Calculated properties

r2SCAN with HSE06 band edges run on crystalline TaWN₂ electrode on Al₂O₃, with 4.5 O/nm² at the interface (remark: a learned potential made the glass; doubtful) finished: Schottky barrier to the valence band = 3.657 eV
r2SCAN+rVV10 with HSE06 band edges run on cubic NiAl(111)/eulytite-type Bi₄Ge₃O₁₂(110) interface (remark: this method failed a lab check: a barrier's change between two metals on one substrate) finished: Schottky barrier to the valence band = 3.10 eV
r2SCAN with HSE06 band edges run on Al₃Tc electrode on ZrO₂ (remark: a learned potential made the glass; doubtful) finished: Schottky barrier to the valence band = 4.24 eV
r2SCAN with HSE06 band edges run on film of MnAs on ZnO(0001) (remark: this method failed its lab check) finished: Schottky barrier to the valence band = 2.37 eV
r2SCAN with HSE06 band edges run on Sr₃Ir electrode on ZrO₂ (remark: a learned potential made the glass; doubtful) finished: Schottky barrier to the valence band = 4.39 eV
r2SCAN with HSE06 band edges run on crystalline VN electrode on Al₂O₃, with 2 O/nm² at the interface (remark: a learned potential made the glass; doubtful) finished: Schottky barrier to the valence band = 3.558 eV
r2SCAN with hybrid band edges run on Tb₀.₈Sr₀.₂O₁.₄/4H-SiC (remark: a learned potential made the glass; 4f levels left out) finished: band offset VBM(semiconductor) − VBM(insulator) = 2.224 eV
r2SCAN with HSE06 band edges run on crystalline Mo₃TaN₄ electrode on Al₂O₃, with 2 O/nm² at the interface (remark: a learned potential made the glass; doubtful) finished: Schottky barrier to the valence band = 3.977 eV
r2SCAN with HSE06 band edges run on Cu₃Fe electrode on ZrO₂ (remark: a learned potential made the glass; doubtful) finished: Schottky barrier to the valence band = 3.835 eV
r2SCAN with HSE06 band edges run on crystalline VWN₂ electrode on ZrO₂, with 2 O/nm² at the interface (remark: a learned potential made the glass; doubtful) finished: Schottky barrier to the valence band = 3.866 eV
r2SCAN with HSE06 band edges run on Mn3Ru on amorphous HfSiO4 (remark: a learned potential made the glass; doubtful) finished: Schottky barrier to the valence band = 4.28 eV
r2SCAN with HSE06 band edges run on crystalline Mo₃Ag electrode on HfSiO₄, with 2 O/nm² at the interface (remark: a learned potential made the glass; doubtful) finished: Schottky barrier to the valence band = 4.06 eV